First-principles data

- Ag2InGaTe2Se2 (space group C2): r²SCAN+rVV10 and r²SCAN electron Frohlich coupling 0.189, electron polaron binding 4.1 meV, electron polaron mass 0.079 m_e, hole Frohlich coupling 0.480, hole polaron binding 10 meV, mean longitudinal polar phonon 22 meV
- AgFe2IO6 (space group R3): HISS lowest optical phonon at the zone centre (negative if imaginary) 76.90 cm⁻¹
- SmEuCuS3 (space group Pnma): r2SCAN elastic constant (C11) 119 GPa, elastic constant (C12) 26.7 GPa, elastic constant (C13) 39.4 GPa, elastic constant (C22) 137 GPa, elastic constant (C23) 36.4 GPa, elastic constant (C33) 79.1 GPa
- AgBiO2 (space group P21/m), T = 300 K: r²SCAN+rVV10 median speed (heat carriers along the worst direction) 1.2 km/s, median lifetime (heat carriers along the worst direction) 28 ps
- Ag6AuIn (space group P4/mmm): r2SCAN mean interband ε2 from 800 to 2500 nm 33
- RbKCuCl4 (space group P21/m): r²SCAN+U+rVV10 energy above hull 41 meV/atom, density 2.83 g/cm³
- Sc4PSeS2 (space group P2/m): r2SCAN (remark: metallic, and in good metals electrons carry most of the heat) bulk over shear modulus 1.59, longitudinal sound speed 6.75 km/s, transverse sound speed 3.95 km/s, mean sound speed 4.38 km/s, Debye temperature 491 K, minimum lattice thermal conductivity 1.2 W/(m K)
- CuAl (space group Cmcm): r2SCAN states at the Fermi level per eV per atom of its element (Cu 3d) 0.066, states at the Fermi level per eV per atom of its element (Al 3p) 0.23
- Zn2Mo3O8 (space group P63mc), p-type conduction: HSE06 + spin-orbit coupling (remark: The holes are so heavy that they may hop rather than move in bands, which the calculation assumes) Seebeck coefficient at 300 K (doping 1e+18 per cm³) 808 μV/K, Seebeck coefficient at 300 K (doping 1e+19 per cm³) 610 μV/K, Seebeck coefficient at 300 K (doping 1e+20 per cm³) 411 μV/K, Seebeck coefficient at 300 K (doping 1e+21 per cm³) 211 μV/K
- C10H18Cl4CuN4 (space group P-1): HSE06 calculated least direct gap 2.72 eV
- Cu3TaTe2S2 (space group Cmm2): r2SCAN (remark: signs depend on the cell's orientation) Pockels coefficient (r51) -1.65 pm/V, Pockels coefficient (r33) 1.51 pm/V, Pockels coefficient (r13) -1.02 pm/V, Pockels coefficient (r23) 0.28 pm/V, Pockels coefficient (r42) 0.17 pm/V
- BiMgVO5 (space group P21/c), Cr on the Mg site, defect formation energy minimized over growth conditions: r²SCAN with HSE06 band edges (remark: further charges may be stable) formation energy with Fermi level in mid gap -0.33 eV
- LaRhIrP2 (space group P4/nmm): r2SCAN elastic constant (C11) 275 GPa, elastic constant (C12) 120 GPa, elastic constant (C13) 128 GPa, elastic constant (C33) 262 GPa, elastic constant (C44) 88.1 GPa, elastic constant (C66) 65.1 GPa
- wurtzite ZnTe (space group P63mc), -2.4% biaxial strain in the (10-10) plane, other dimensions held: TASK hole mass (harmonic mean over directions) 0.355 m_e; vs observed: unstrained ZnTe (F-43m): hole mass 0.65 m_e (298 K)
- C20H10F2N2O2 (space group P-1): r²SCAN+rVV10 electron density of states mass 6.6 m_e, effective density of conduction states at 300 K 4.2e+20 per cm³, distance to the next conduction band 0.16 eV, hole mass 4.7 m_e, hole density of states mass 8.9 m_e, effective density of valence states at 300 K 6.7e+20 per cm³
- Be15SiB2C6 (space group Pmmn): r2SCAN formation energy -0.19 eV/atom
- Ba2Zn3Al4Sn (space group P-4m2): r2SCAN states at the Fermi level per eV per atom of its element (Ba 5d) 0.48, states at the Fermi level per eV per atom of its element (Zn 3d) 0.011, states at the Fermi level per eV per atom of its element (Al 3p) 0.43, states at the Fermi level per eV per atom of its element (Sn 5s) 0.041, states at the Fermi level per eV per atom of its element (Sn 5p) 0.25
- cubic YPd3 (100) on a monoclinic Al2O3 (100) substrate: r²SCAN+rVV10 with HSE06 band edges (remark: this method failed a lab check: a barrier's change between two metals on one substrate) electron barrier 2.52 eV, hole barrier 4.12 eV
- Ca2Mn2O5 (space group Pbam): r²SCAN+U mean Bader charge (Ca) 1.60 e, mean Bader charge (Mn) 1.74 e, mean Bader charge (O) -1.33 e
- Y3RhIr2Al2Sn (space group Amm2): r2SCAN unscreened plasma energy of free electrons 3.40 eV, least unscreened plasma energy over polarisations 2.33 eV, lowest plasmon 15.34 eV, sunlight absorbed by an opaque piece 42 %, daylight through a 10 nm film 25 %, width of hyperbolic range 0.00 eV
- Au2P2Se6 (space group C2/m): r²SCAN+rVV10 nearest neighbours (P–Se) 2.16 Å, nearest neighbours (Au–Se) 2.58 Å
- KCo5S8 (space group C2/m): r2SCAN field gradient Vzz (K) -2.30 ×10²¹ V/m², field gradient's asymmetry (K) 0.66, quadrupole coupling size (K) 3.36 MHz, highest NQR line (K) 1.80 MHz
- ScSiB (space group P-6m2): r²SCAN+rVV10 density 3.59 g/cm³, cohesive energy 5.83 eV/atom, states at Fermi level 0.147 per eV per atom
- NiGeSe (space group P213): r2SCAN volume 16.3 Å³/atom